formula, symmetry, method, result
triclinic Cl10Gd6Ir, "P-1, triclinic", r2SCAN+rVV10, convex hull distance ΔE_hull 20 meV per atom; cohesive energy E_c 4.98 eV/atom; theoretical density 5.18 g/cm3; formation enthalpy with spin-orbit coupling -2.247 eV/atom
Ca2NCl, R-3m, r²SCAN, convex hull distance ΔE_hull 0.0 meV per atom; cohesive energy E_c 4.39 eV/atom; theoretical density 2.84 g/cm3
monoclinic B2O5Te, "C2/c, monoclinic", r2SCAN+rVV10, convex hull distance ΔE_hull 90 meV per atom; cohesive energy E_c 5.62 eV/atom; theoretical density 3.65 g/cm3; formation enthalpy with spin-orbit coupling -1.938 eV/atom
monoclinic MoTe3, "P2_1/c, monoclinic", r2SCAN+rVV10, convex hull distance ΔE_hull 58 meV per atom; cohesive energy E_c 3.55 eV/atom; theoretical density 7.16 g/cm3; formation enthalpy with spin-orbit coupling -0.167 eV/atom